Computed values

Al3Sc4Ti (P4/mmm, no. 123) was studied in r2SCAN meta-GGA, where its energy above hull equals 9 meV/atom, its cohesive energy equals 4.33 eV/atom, its states at Fermi level equals 0.46 per eV per atom, its unenhanced Sommerfeld coefficient equals 8.64 mJ/(mol K²) and its density equals 3.23 g/cm³.
Ag3GeSr4 (Pmm2, no. 25) was studied in r2SCAN meta-GGA, where its energy above hull equals 59 meV/atom, its cohesive energy equals 2.82 eV/atom, its states at Fermi level equals 0.64 per eV per atom, its unenhanced Sommerfeld coefficient equals 12.00 mJ/(mol K²) and its density equals 4.97 g/cm³.